Calculated properties

orthorhombic sodium cadmium aluminum fluoride (NaCdAlF₆) (space group Pnma), at 300 kelvin | r²SCAN | median v_g of heat-carrying phonons along the direction of lowest κ 2.0 km s⁻¹ | τ_median of heat carriers along the axis of smallest κ 8.4 ps
triclinic AgSiF₆ (space group P1̄), at 600 kelvin | r²SCAN | median phonon group velocity (heat-carrying modes, κ_max direction) 2.2 km s⁻¹ | median τ of heat-carrying phonons along the κ_max direction 1.7 ps
beta-cadmium(II) oxalate, at 300 kelvin | r²SCAN | median v_g of heat-carrying phonons along the direction of lowest κ 1.9 km s⁻¹ | τ_median of heat carriers along the axis of smallest κ 8.0 ps
monoclinic MnAsSe₄ (space group C2/m), at 300 kelvin | r²SCAN+rVV10 | median phonon group velocity (heat-carrying modes, κ_max direction) 2.1 km s⁻¹ | median τ of heat-carrying phonons along the κ_max direction 16 ps